| compound | space group | method | result |
|---|---|---|---|
| RbIF8 | P4/nmm | HSE06 | calculated direct band gap 3.99 eV; bandgap calculated with spin–orbit coupling (SOC) 3.98 eV; calculated direct gap E$_{g}$,dir with spin-orbit coupling included 4.00 eV |
| K6AgF12 | R-3 | r2SCAN | convex hull distance ΔE$_{hull}$ 53 meV atom⁻¹; cohesive energy (E$_{coh}$) 3.14 eV/atom; density 2.63 g/cm³ |